DFT results

DFT (r2SCAN) gives AlCrS$_{4}$Zn in Imma a distance to the next valence band of its spin of 0.00 eV.
hybrid DFT (HSE06) predicts that NbPbS$_{2}$ in P6$_{3}$/mmc has a calculated band gap of 0.0 eV.
hybrid DFT (HSE06) gives K$_{2}$SSb$_{2}$Sc$_{2}$ in I4/mmm a calculated band gap of 0.0 eV.
DFT (r2SCAN) predicts that MgRu4Sn6 in I-42m has an interband ε2 (0.5 eV) of 35, an interband ε2 (0.75 eV) of 15, an interband ε2 (1 eV) of 13, an interband ε2 (1.25 eV) of 17, an interband ε2 (1.5 eV) of 17 and an interband ε2 (2 eV) of 12.
DFT (r2SCAN) predicts that As$_{5}$GaY$_{4}$ in Imm2 has a formation energy of -1.0 eV/atom.
r2SCAN+rVV10 predicts that Ag$_{2}$MnSbSe$_{4}$ in Pmn2$_{1}$ has a volume of 27 Å³/atom.
DFT (PBEsol) predicts that Al$_{2}$GaN$_{3}$ in P6$_{3}$mc (-1% biaxial strain in the (0001) plane) has a lowest optical phonon at the zone centre (negative if imaginary) of 85.39 cm⁻¹, a mean lattice thermal conductivity at 300 K of 160.8 W/(m K), a lattice thermal conductivity across the c axis at 300 K of 194.2 W/(m K), a lattice thermal conductivity along the c axis at 300 K of 94.06 W/(m K) and a mean lattice thermal conductivity at 300 K with a single isotope of each element of 169.1 W/(m K).
r2SCAN + spin-orbit coupling predicts that Mn$_{2}$PdS$_{4}$ in Fd$\bar{3}$m has a spin magnetisation of 0.57 T.
r2SCAN+rVV10 gives monolayer PtSe2 on Pt(111) a unrelaxed work of separation of 1.487 J/m², a spacing of 2.296 Å, a work function of the contact of 5.826 eV and a change of vacuum level on adding the sheet of -0.699 eV.
DFT (r2SCAN) predicts that BiCu$_{2}$F$_{8}$K in I422 has a bulk modulus of 64 GPa.
DFT (r2SCAN) gives In$_{2}$ScZr in P4/mmm a magnetisation of 0.071 T and a spin polarisation at Fermi level of 21 %.
r2SCAN+rVV10 gives HoRh (100) deposited on SrBi$_{2}$Ta$_{2}$O$_{9}$ (100) (remark: this method failed a lab check: work of separation) a work of separation of 3.17 J/m².
DFT (r2SCAN) gives Ca$_{3}$In$_{3}$RuSn$_{2}$ in P$\bar{6}$2m a mean Bader charge (Ca) of 1.35 e, a mean Bader charge (Ru) of -1.17 e, a mean Bader charge (In) of -0.08 e and a mean Bader charge (Sn) of -1.32 e.
DFT (r2SCAN) predicts that MnPd12In3 in P4/mmm has a magnetic moment of 0.0 μB/atom.
DFT (r2SCAN) predicts that Sc4RhPd3 in P4/mmm has a plasma energy of 5.9 eV, a root mean square Fermi speed of 0.62 ×10⁶ m/s, a states of both spins at Fermi level of 0.61 per eV per atom, an electron phonon coupling lambda of 0.35, a transport electron phonon coupling of 0.41 and a phonon energy below which half of the transport coupling lies of 9.6 meV.
r2SCAN+rVV10 gives Ag$_{3}$GaI$_{4}$ in Cmcm a calculated least direct gap of 0.47 eV.